{"compound": "Ac5Pd2O12", "space_group": "C2/m", "method": "r2SCAN meta-GGA", "cell volume V (38 atoms) [Å³]": 634.2}
{"compound": "In2GaSb3 (indium gallium antimonide)", "space_group": "P3m1, #156", "method": "r2SCAN meta-GGA", "cell volume V (6 atoms) [Å³]": 198.7}
{"compound": "intermetallic CaPdPtGa2", "space_group": "P4/nmm, #129", "method": "r2SCAN meta-GGA", "cell volume V (10 atoms) [Å³]": 187.1}
{"compound": "HfTa2C3 (hafnium tantalum carbide)", "space_group": "P2/m, #10", "method": "PET-OMAD-S (machine-learned potential)", "cell volume V [Å³]": 135.6, "number of formula units Z": 2}
{"compound": "Mg16S15I", "space_group": "I-43m", "method": "r²SCANh", "cell volume V [Å³]": 1492, "number of atoms in the cell": 64}
{"compound": "Cd2Zn2STe3", "space_group": "P3m1", "method": "AM05", "cell volume V [Å³]": 228.8, "number of formula units Z": 1, "volume per atom [Å³]": 28.60}
{"compound": "CaTaO3 (calcium tantalum oxide)", "space_group": "R-3m, #166", "method": "SevenNet-l3i5 (machine-learned potential)", "cell volume V (hexagonal axes) [Å³]": 195.5, "number of formula units Z": 3}
{"compound": "SrHfN2 (strontium hafnium nitride)", "space_group": "P4/nmm, #129", "method": "r2SCAN meta-GGA", "cell volume V [Å³]": 133.3, "number of formula units Z": 2, "volume per atom [Å³]": 16.66}
{"compound": "La5Ge2As2", "space_group": "P-3m1, #164", "method": "r²SCAN+D4", "cell volume V (Z = 1) [Å³]": 299.2, "volume per atom [Å³]": 33.25}
{"compound": "Ca3PtAs2 (calcium platinum arsenide)", "space_group": "Pnma, #62", "method": "r²SCAN+rVV10", "cell volume V (24 atoms) [Å³]": 571.0}
{"compound": "intermetallic Na2TmHg2Tl3", "space_group": "Cmcm, #63", "method": "r2SCAN meta-GGA", "cell volume V [Å³]": 816.3, "number of formula units Z": 4}
{"compound": "intermetallic MgHf2Ir3", "space_group": "P4/mmm, #123", "method": "r2SCAN meta-GGA", "cell volume V [Å³]": 99.92, "number of atoms in the cell": 6}
{"compound": "NbAs6O12", "space_group": "R-3, #148", "method": "SevenNet-l3i5 (machine-learned potential)", "cell volume V (hexagonal axes) [Å³]": 979.4, "number of atoms in the cell": 57}
{"compound": "cupric hexafluorosilicate", "space_group": "P-1, #2", "method": "r²SCAN+U", "cell volume V [Å³]": 86.88, "number of formula units Z": 1}
{"compound": "intermetallic TaNbGa", "space_group": "I4mm, #107", "method": "PET-OMat-S (machine-learned potential)", "cell volume V (Z = 2) [Å³]": 104.3}
{"compound": "MgTi2TaN5 (magnesium titanium tantalum nitride)", "space_group": "Cm, #8", "method": "r2SCAN meta-GGA", "cell volume V (Z = 2) [Å³]": 196.0, "volume per atom [Å³]": 10.89}
{"compound": "LaAl2Sb (lanthanum aluminum antimonide)", "space_group": "P4/mmm, #123", "method": "GGA-PBEsol", "cell volume V [Å³]": 92.92, "number of atoms in the cell": 4}
{"compound": "AlSn2NbO6 (aluminum tin niobium oxide)", "space_group": "Amm2, #38", "method": "MACE-MPA-0 (machine-learned potential)", "remark": "doubtful: it relaxed to a cell whose proportions differ from the given one's by over 8%", "cell volume V (20 atoms) [Å³]": 279.2, "volume per atom [Å³]": 13.96}
{"compound": "intermetallic PtZn2Ga", "space_group": "P4/mmm, #123", "method": "HSE06 hybrid DFT", "cell volume V [Å³]": 60.36, "number of formula units Z": 1, "volume per atom [Å³]": 15.09}
{"compound": "In7GeIrO8", "space_group": "F-43m", "method": "r2SCAN meta-GGA", "cell volume V [Å³]": 1049, "number of atoms in the cell": 68}
{"compound": "Al3InPAsSb2", "space_group": "Cm", "method": "r2SCAN meta-GGA", "cell volume V [Å³]": 426.6, "number of formula units Z": 2}
{"compound": "ZrHfLaKO6", "space_group": "F-43m, #216", "method": "GGA-PBEsol", "cell volume V (Z = 4) [Å³]": 554.7}
{"compound": "SrSiO3", "space_group": "Pm-3m", "method": "r2SCAN meta-GGA", "cell volume V (5 atoms) [Å³]": 48.94, "volume per atom [Å³]": 9.788}
{"compound": "t-tellurium", "method": "r²SCAN+D3(BJ)", "cell volume V (3 atoms) [Å³]": 102.4}